With SevenNet-0 (machine-learned potential), we obtain for CsAg2I3 (Cmcm, orthorhombic) a unit cell volume (Z = 4) of 1055 Å³.